Calculated properties

| Formula | Symmetry | Theory | Result |
|---|---|---|---|
| TlIrOCl$_4$ | C2/m, #12 | r2SCAN+rVV10 | energy above the ground-state hull 82 meV per atom; cohesive energy per atom 3.45 eV per atom; density of states at the Fermi energy 0.45 per eV per atom; γ$_{bare}$ 7.49 mJ/(mol K²); D$_{calc}$ 6.08 g/cc; ΔE$_f$ with SOC -0.855 eV per atom |
| Sc$_5$PtAg$_4$ | P4/mmm, #123 | r2SCAN meta-GGA | energy above the ground-state hull 27 meV per atom; cohesive energy per atom 4.21 eV per atom; density of states at the Fermi energy 0.65 per eV per atom; γ$_{bare}$ 15.3 mJ/(mol K²); D$_{calc}$ 7.27 g/cc; ΔE$_f$ with SOC -0.480 eV per atom |
| C$_{10}$H$_{12}$FeN$_6$O$_2$PdS$_4$ | P-1, #2 | r2SCAN+rVV10 | heat capacity at 50 K and constant volume 122 J/(mol K); heat capacity at 100 K and constant volume 241 J/(mol K); heat capacity at 200 K and constant volume 371 J/(mol K); heat capacity at 298 K and constant volume 450 J/(mol K); heat capacity at 600 K and constant volume 619 J/(mol K); heat capacity at 1000 K and constant volume 734 J/(mol K) |
| Ca$_2$PI | R-3m, #166 | GGA-PBEsol | entropy S at T = 298.15 K 144.20 J/(mol K) |
| WMn$_3$B$_4$ | Pm, #6 | r2SCAN meta-GGA | energy above the ground-state hull 16 meV per atom; cohesive energy per atom 5.74 eV per atom; density of states at the Fermi energy 0.23 per eV per atom; γ$_{bare}$ 4.40 mJ/(mol K²); D$_{calc}$ 8.98 g/cc; ΔE$_f$ with SOC -0.431 eV per atom |
| Ca$_2$Ir$_4$Ga$_3$Al | P-4m2, #115 | r2SCAN meta-GGA | energy above the ground-state hull 35 meV per atom; cohesive energy per atom 5.18 eV per atom; density of states at the Fermi energy 0.33 per eV per atom; γ$_{bare}$ 7.7 mJ/(mol K²); D$_{calc}$ 9.95 g/cc; ΔE$_f$ with SOC -0.682 eV per atom |
| SrNb2O5 | Cmmm | PBEsol+DMFT | Sommerfeld coefficient γ 4.304 mJ/(mol K²) |
| Zr$_5$Ge$_4$ | P4$_1$2$_1$2, #92 | r2SCAN meta-GGA | heat capacity at 50 K and constant volume 53.1 J/(mol K); heat capacity at 100 K and constant volume 137.7 J/(mol K); heat capacity at 200 K and constant volume 195.3 J/(mol K); heat capacity at 298 K and constant volume 210.6 J/(mol K); heat capacity at 600 K and constant volume 221.4 J/(mol K); heat capacity at 1000 K and constant volume 223.2 J/(mol K) |
| CaPd$_5$B$_2$ | Immm, #71 | r2SCAN meta-GGA | energy above the ground-state hull 106 meV per atom; cohesive energy per atom 4.77 eV per atom; density of states at the Fermi energy 0.19 per eV per atom; γ$_{bare}$ 3.60 mJ/(mol K²); D$_{calc}$ 8.56 g/cc |
| Na4Mn3TaS8 | R-3m | r2SCAN meta-GGA | energy above the ground-state hull 29 meV per atom; cohesive energy per atom 4.06 eV per atom; density of states at the Fermi energy 0.33 per eV per atom; γ$_{bare}$ 12.5 mJ/(mol K²); D$_{calc}$ 3.76 g/cc; ΔE$_f$ with SOC -1.214 eV per atom |
| NaCoRuCl$_6$ | C2, #5 | r2SCAN+U | vibrational entropy S$_{vib}$ at T = 50 K 34.2 J/(mol K); vibrational entropy S$_{vib}$ at T = 100 K 101.7 J/(mol K); vibrational entropy S$_{vib}$ at T = 200 K 216.9 J/(mol K); vibrational entropy S$_{vib}$ at T = 298 K 297.9 J/(mol K); vibrational entropy S$_{vib}$ at T = 600 K 448.2 J/(mol K); vibrational entropy S$_{vib}$ at T = 1000 K 561.6 J/(mol K) |
| Mg$_4$Ga$_2$Sn$_3$ | P-1, #2 | r2SCAN meta-GGA | energy above the ground-state hull 116 meV per atom; cohesive energy per atom 2.54 eV per atom; density of states at the Fermi energy 0.34 per eV per atom; γ$_{bare}$ 7.11 mJ/(mol K²); D$_{calc}$ 4.83 g/cc; ΔE$_f$ with SOC -0.066 eV per atom |
| wolframite-type ScNbO4 | P2/c | GGA-PBEsol | lowest ω$_{opt}$(Γ) (< 0 if imaginary) 137.3 cm⁻¹; mean coefficient of linear thermal expansion at T = 300 K 3.812 ppm/°C; Grüneisen parameter at 300 K 0.723; isobaric heat capacity C$_p$ at T = 300 K 113.34 J/(mol K); entropy S at T = 298.15 K 104.40 J/(mol K) |
| ScMgGa$_4$ | Immm, #71 | r2SCAN meta-GGA | energy above the ground-state hull 31 meV per atom; cohesive energy per atom 3.22 eV per atom; density of states at the Fermi energy 0.35 per eV per atom; γ$_{bare}$ 4.92 mJ/(mol K²); D$_{calc}$ 5.45 g/cc |
| PtCuZn$_2$ | Pmmn, #59 | r2SCAN meta-GGA | energy above the ground-state hull 0.0 meV per atom; cohesive energy per atom 3.53 eV per atom; density of states at the Fermi energy 0.31 per eV per atom; γ$_{bare}$ 2.92 mJ/(mol K²); D$_{calc}$ 12.04 g/cc; ΔE$_f$ with SOC -0.380 eV per atom |
| Ba$_6$HfO$_8$ | Fm-3m, #225 | r2SCAN meta-GGA | heat capacity at 50 K and constant volume 106 J/(mol K); heat capacity at 100 K and constant volume 204 J/(mol K); heat capacity at 200 K and constant volume 302 J/(mol K); heat capacity at 298 K and constant volume 336 J/(mol K); heat capacity at 600 K and constant volume 363 J/(mol K); heat capacity at 1000 K and constant volume 370 J/(mol K) |